Crystal & Symmetry & Method & Remark & Result \\
\hline
V2MoS6 & P63/mmc & r2SCAN+rVV10 & - & cell volume V (Z = 2) 320.6 Å³ \\
Ca2Al3 & Fdd2 & r2SCAN meta-GGA & - & unit cell volume (Z = 8) 978.8 Å³ \\
C3BrN & P21/m & vdW-DF3-opt1 & doubtful: it relaxed to a cell whose proportions differ from the given one's by over 8% & unit cell volume 176.2 Å³; number of formula units Z 2 \\
Cs4CuSb2Br12 & C2/m, no. 12 & r2SCAN+rVV10 & - & cell volume 1286 Å³; number of formula units Z 2 \\